r2SCAN+U run on O8W3 in Cmmm finished: ⟨q_Bader⟩(W) = 3.05 e, ⟨q_Bader⟩(O) = -1.15 e